When CoIn in P6/mmm, No. 191 is calculated with PET-OMat-S (machine-learned potential), the conventional cell volume is 105.8 Å³ and the number of atoms in the cell is 6. When BGa2InSb4 in R3m, No. 160 is calculated with LDA, the conventional cell volume (hexagonal axes, Z = 3) is 637.5 Å³. When I3InTl2 in Cmmm, No. 65 is calculated with WC, the conventional cell volume is 425.4 Å³ and the number of atoms in the cell is 12. We ran r2SCAN on LuO3Ti in Cc, No. 9 and found that its conventional cell volume is 727.2 Å³, its number of formula units Z is 12 and its volume per atom is 12.12 Å³.